r2SCAN+rVV10 gives a TlI(111)/tetragonal BaTiO₃(110) stack an interface separation energy of 0.63 J/m2, a shortest interfacial contact distance of 2.71 Å and an interface dipole potential of 0.15 eV.
r2SCAN meta-GGA gives Cs2RhCl5 (P4/mmm) a net magnetization of 0.03 Bohr magnetons per atom.
r2SCAN+U gives CuMn2(AsO4)2 (P-1) a cell volume per atom of 12.7 Å³ per atom.
r2SCAN meta-GGA gives Al₄TiSc (F4̄3m) a formation enthalpy of -0.45 eV per atom.
r2SCAN+U and HSE06 gives MnWP₂O₈ (P2₁/m) a strongest IR peak position of 1075 cm⁻¹, an IR intensity of the most intense mode of 1833 km/mol, a total IR intensity of 9487 km/mol and a largest ωLO among the polar modes of 1294 cm⁻¹.
HSE06 hybrid DFT gives SnInRhRu (F4̄3m) a near-Fermi-level density of states (DOS, window half-width ≈ 0.2 eV) of 0.343 states/eV per atom, a mean carrier speed at the Fermi energy of 4.696 10⁵ m/s, a Hill-averaged shear modulus GH of 63.58 GPa, a Young's modulus (Voigt–Reuss–Hill average) of 171.1 GPa, an elastic tensor component C11 of 265.5 GPa and an elastic tensor component C12 of 144.4 GPa.
r2SCAN+rVV10 shifted to the HSE06 gap predicts that NpSr₂Rb₃Te₆ (C2/m) has a calculated absorption onset relative to the band gap of 0.28 eV, a threshold energy for direct absorption of 10 per micrometer of 1.08 eV, a direct absorption coefficient at 589 nm of 21 per μm and an ideal solar conversion efficiency of a 0.5 micron thick PV cell without phonon-assisted absorption of 14.7 %.
r2SCAN meta-GGA predicts that Zr₃CaN₄ (Pm3̄m) has a shear modulus of 166 GPa and a Young's modulus (Y) of 401 GPa.